First-principles data

We ran r2SCAN on Ni₂MgY₂ (#127) (spin-orbit: if heavy) and found that its r2SCAN logarithmically averaged phonon energy ħω_log, with the spin-orbit coupling correction if any is 13.3 meV, its r2SCAN London penetration depth λ_L in the clean limit, including any SOC correction is 67 nm, its intrinsic coherence length ξ_0 (r²SCAN, SOC-corrected where applicable) is 969 nm and its product λ⟨ω²⟩ of EPC constant and mean square phonon frequency is 99 meV².
When Ga₂Nb₃Ti₃ (#155) (spin-orbit: if heavy) is calculated with r2SCAN, the r2SCAN logarithmically averaged phonon energy ħω_log, with the spin-orbit coupling correction if any is 13.9 meV, the r2SCAN London penetration depth λ_L in the clean limit, including any SOC correction is 92 nm, the intrinsic coherence length ξ_0 (r²SCAN, SOC-corrected where applicable) is 4 nm, the superconducting gap variation across the Fermi surface (r2SCAN, SOC-corrected where applicable) is 42 %, the product λ⟨ω²⟩ of EPC constant and mean square phonon frequency in r2SCAN, with any SOC correction is 459 meV² and the clean-limit depairing current density is 271 MA/cm².